Calculated properties

With r2SCAN+rVV10, we obtain for an I41/amd In2S3(001)/Pm-3m CsPbCl3(100) junction a work of separation of 0.49 J/m², a shortest distance across of 2.69 Å and an interface dipole of 0.83 eV.